* Ag1 Sn2 (I4/mcm, #140): DFT (r2SCAN) hull distance 144 meV/atom, atomisation energy per atom 2.99 eV per atom, electronic density of states at the Fermi level N(EF) 0.39 per eV per atom, Sommerfeld parameter γ from the bare DOS at EF 2.76 mJ/(mol K²), density ρ 8.06 g/cm^3, ΔHf (incl. SOC) 0.148 eV per atom
* Ba1 Ir1 O6 Tl2 (Pmn2₁, #31): DFT (r2SCAN) hull distance 60 meV/atom, atomisation energy per atom 4.31 eV per atom, electronic density of states at the Fermi level N(EF) 0.20 per eV per atom, Sommerfeld parameter γ from the bare DOS at EF 4.8 mJ/(mol K²), density ρ 9.31 g/cm^3, ΔHf (incl. SOC) -1.259 eV per atom
* Au6 Rh1 Ti2 (C2/m, #12): DFT (r2SCAN) hull distance 53 meV/atom, atomisation energy per atom 4.27 eV per atom, electronic density of states at the Fermi level N(EF) 0.47 per eV per atom, Sommerfeld parameter γ from the bare DOS at EF 10.08 mJ/(mol K²), density ρ 15.38 g/cm^3, ΔHf (incl. SOC) -0.365 eV per atom
* amorphous Zr77P23: DFT (r2SCAN) (remark: a learned potential made the glass) lattice vibrational entropy at 300 K 4.05 k_B per atom, E_ZPE 32.3 meV/atom
* Co2 La2 Mg3 (C2/m, #12), (100) slab, 14.9 Å thick: PBEsol+DMFT electronic heat capacity coefficient 25.256 mJ/(mol K²)
* Mo1 Rh4 (I4/m, #87): DFT (r2SCAN) hull distance 76 meV/atom, atomisation energy per atom 5.62 eV per atom, electronic density of states at the Fermi level N(EF) 1.12 per eV per atom, Sommerfeld parameter γ from the bare DOS at EF 13.15 mJ/(mol K²), density ρ 12.03 g/cm^3
* Au4 Ba2 Ge1 In3 (P4̄m2, #115): DFT (r2SCAN) hull distance 43 meV/atom, atomisation energy per atom 3.48 eV per atom, electronic density of states at the Fermi level N(EF) 0.55 per eV per atom, Sommerfeld parameter γ from the bare DOS at EF 13.0 mJ/(mol K²), density ρ 9.59 g/cm^3, ΔHf (incl. SOC) -0.603 eV per atom
* Nb2 Ni1 Si2 (C2/m, #12): r2SCAN, harmonic, at constant volume Cv (r2SCAN, harmonic, T = 298 K) 107.5 J/(mol K)
* Al5 Hf1 Ni2 (I4/mmm, #139): r2SCAN+DMFT at 600 K with a fixed double counting magnetic-ion share of the DMFT DOS at the gap edge where that share is smaller (0 if gapless or if a wide band sets the gap) 0.00 %, electronic heat capacity coefficient by DMFT 5.20 mJ/(mol K²)
* BaHfN2 (P4/nmm): DFT-PBEsol lowest ω_opt(Γ) (< 0 if imaginary) 68.22 cm-1, average linear CTE at 300 K 7.253 ppm/°C, Grüneisen coefficient at a temperature of 300 K 1.248, heat capacity Cp at 300 K 82.88 J/(mol K), S(298.15 K) 107.76 J/(mol K)
* La2Mg16Sn (R3m): DFT (r2SCAN) hull distance 31 meV/atom, atomisation energy per atom 2.15 eV per atom, electronic density of states at the Fermi level N(EF) 0.31 per eV per atom, Sommerfeld parameter γ from the bare DOS at EF 14.1 mJ/(mol K²), density ρ 2.79 g/cm^3, ΔHf (incl. SOC) -0.128 eV per atom
* Ba1 La1 Sn2 (Cmcm, #63): DFT (r2SCAN) hull distance 33 meV/atom, atomisation energy per atom 3.97 eV per atom, electronic density of states at the Fermi level N(EF) 0.48 per eV per atom, Sommerfeld parameter γ from the bare DOS at EF 4.52 mJ/(mol K²), density ρ 5.89 g/cm^3, ΔHf (incl. SOC) -0.853 eV per atom
* Te6 Y5 (C2/m, #12): r2SCAN+rVV10 hull distance 0.0 meV/atom, atomisation energy per atom 5.00 eV per atom, electronic density of states at the Fermi level N(EF) 0.44 per eV per atom, Sommerfeld parameter γ from the bare DOS at EF 11.4 mJ/(mol K²), density ρ 5.90 g/cm^3, ΔHf (incl. SOC) -1.654 eV per atom
* Ge1 La2 Sb1 (Cmcm, #63): r2SCAN+rVV10 hull distance 73 meV/atom, atomisation energy per atom 5.00 eV per atom, electronic density of states at the Fermi level N(EF) 0.50 per eV per atom, Sommerfeld parameter γ from the bare DOS at EF 4.68 mJ/(mol K²), density ρ 6.29 g/cm^3, ΔHf (incl. SOC) -1.171 eV per atom
* In1 Mn1 Rh2 (P4/mmm, #123): DFT (r2SCAN) hull distance 24 meV/atom, atomisation energy per atom 4.63 eV per atom, electronic density of states at the Fermi level N(EF) 0.38 per eV per atom, Sommerfeld parameter γ from the bare DOS at EF 3.56 mJ/(mol K²), density ρ 10.17 g/cm^3
* HfIn2 (Cmmm): DFT (r2SCAN) hull distance 28 meV/atom, atomisation energy per atom 3.94 eV per atom, electronic density of states at the Fermi level N(EF) 0.33 per eV per atom, Sommerfeld parameter γ from the bare DOS at EF 2.31 mJ/(mol K²), density ρ 10.39 g/cm^3, ΔHf (incl. SOC) -0.229 eV per atom
* hcp Ru (P63/mmc): DFT (r2SCAN) average linear CTE at 300 K 6.036 ppm/°C, linear thermal expansion coefficient perpendicular to the c axis at 300 K 5.619 ppm/°C, c-axis coefficient of thermal expansion (CTE) at 300 K 6.872 ppm/°C, Grüneisen coefficient at a temperature of 300 K 2.130, heat capacity Cp at 300 K 23.86 J/(mol K), S(298.15 K) 28.00 J/(mol K); vs lab value: linear thermal expansion coefficient = 6.4 10⁻⁶/K (298 K), linear thermal expansion coefficient = 6.7 10⁻⁶/K (hcp, in the basal plane, 300 K), linear thermal expansion coefficient = 8.63 10⁻⁶/K (hexagonal, along c, 298 K), heat capacity = 24.06 J/(mol K) (hcp, 298 K), standard entropy = 6.82 cal/(mol K) (close-packed hexagonal)
* B6 Ti2 V1 (P6/mmm, #191): PBEsol+DMFT electronic heat capacity coefficient 7.020 mJ/(mol K²)
* Ca4 Ir3 (C2/c, #15): DFT (r2SCAN) hull distance 0.0 meV/atom, atomisation energy per atom 4.66 eV per atom, electronic density of states at the Fermi level N(EF) 0.50 per eV per atom, Sommerfeld parameter γ from the bare DOS at EF 8.26 mJ/(mol K²), density ρ 7.03 g/cm^3, ΔHf (incl. SOC) -0.412 eV per atom
* Au4 Ba2 Bi3 Sn1 (P4̄m2, #115): r2SCAN+rVV10 hull distance 26 meV/atom, atomisation energy per atom 3.65 eV per atom, electronic density of states at the Fermi level N(EF) 0.31 per eV per atom, Sommerfeld parameter γ from the bare DOS at EF 7.2 mJ/(mol K²), density ρ 10.76 g/cm^3, ΔHf (incl. SOC) -0.553 eV per atom
* Hf3 Se9 Te1 V2 (P3m1, #156): PBEsol+DMFT electronic heat capacity coefficient 66.06 mJ/(mol K²)
* Pd4 Si4 Y3 (Immm, #71): DFT (r2SCAN) hull distance 35 meV/atom, atomisation energy per atom 5.29 eV per atom, electronic density of states at the Fermi level N(EF) 0.56 per eV per atom, Sommerfeld parameter γ from the bare DOS at EF 14.6 mJ/(mol K²), density ρ 6.82 g/cm^3
* Ag1 Ba1 C1 (C2/m, #12): PET-MAD, harmonic, on a structure that the potential relaxed and DFT didn't first phononic band gap edge ratio from a machine-learned interatomic potential (upper/lower, 1 when there is no gap) 1, EZP (ML potential) 59.0 meV/atom, vibrational entropy at 298 K from a machine-learning potential 115.2 J/(mol K)
* Hf1 O2 Ti1 Zr2 (Pm, #6), Pm-ordered, unlike-pair fraction 46%: PBEsol+DMFT electronic heat capacity coefficient 4.608 mJ/(mol K²)